DFT results

At the r2SCAN meta-GGA level, InCuAg2S4 in I-4 (at 300 kelvin) (remark: metallic, and in good metals electrons carry most of the heat; the lattice part leaves out scattering by electrons, so may be too high) shows a lattice thermal conductivity of 2.8 W/(m K), an isotopically pure lattice thermal conductivity of 2.8 W/(m K), a lattice thermal conductivity in 100 nm grains of 1.7 W/(m K), a lattice thermal diffusivity of 1.6 mm²/s, an isochoric heat capacity of 1.75 MJ/(m³ K) and a heat capacity weighted anharmonic linewidth percent of frequency of 2.2.
At the r2SCAN meta-GGA level, Pa2H2Te3 in Immm shows a theoretical band gap of 0.00 eV.
At the r2SCAN meta-GGA level, Sr3CePu2N6 in C2/m shows an electron density of states mass of 2.2 m_e, an effective density of conduction states at 300 K of 8.4e+19 per cm³, a distance to the next conduction band of its spin of 0.03 eV, a distance to the conduction bottom of the other spin of 0.25 eV, a hole mass of 1.3 m_e and a hole density of states mass of 1.6 m_e.
According to r2SCAN meta-GGA, InCmO3 in R3c has a largest altermagnetic splitting of 0.15 eV, a mean altermagnetic splitting of 0.013 eV and a lead of the best altermagnetic order over the best other of 1.8 meV per magnetic atom.
At the r2SCAN meta-GGA level, TiAl3 in I4/mmm shows a resistivity rise at 300 K of 0.42 % per K, a resistivity at 77 K of 0.94 μΩ cm, a resistivity of 8nm wire along best of three axes at 300 K of 32 μΩ cm, a current weighted mean free path at 300 K of 17 nm, a Drude lifetime at 300 K of 32 fs and an electronic thermal conductivity by Wiedemann Franz at 300 K of 53 W/(m K).
At the r2SCAN meta-GGA level, Pt2Pd4Mg2P in I4/mmm shows a formation energy of -0.64 eV per atom.
According to r2SCAN meta-GGA, WBa3O5I2 in Cmcm has an energy above hull of 0.0 meV/atom, a cohesive energy of 5.53 eV/atom, a density of 5.75 g/cm³ and a formation energy with spin-orbit coupling of -2.718 eV/atom.
At the r2SCAN meta-GGA level, KNaPH in P3m1 shows a formation energy of -0.42 eV per atom.
At the r2SCAN meta-GGA level, Fr2TlScF6 in Fm-3m shows a mean Bader charge (Fr) of 0.93 e, a mean Bader charge (Tl) of 0.87 e, a mean Bader charge (Sc) of 2.22 e and a mean Bader charge (F) of -0.83 e.
According to PET-OMat-S (machine-learned potential), Sn3NiCo2 in C2/m (in the Co2NiAl3 lattice) has a lowest optical phonon at the zone centre (negative if imaginary) of 95.99 cm⁻¹.
According to r2SCAN+rVV10 shifted to the HSE06 gap, Ag2BaSiTe2S2 in C2 has a refractive index at long wavelengths of 2.64, an electronic permittivity of 6.94, a refractive index at 589 nm of 2.90, a birefringence at long wavelengths of 0.157, a birefringence at 589 nm of 0.219 and an onset of direct absorption at 1 per μm of 2.42 eV.
At the r2SCAN meta-GGA level, KZn(BH4)3 in R3 shows an electrons per atom (filled shells, H 1s) of 1.0 and a band centre from the valence band top (filled shells, H 1s) of -2.45 eV.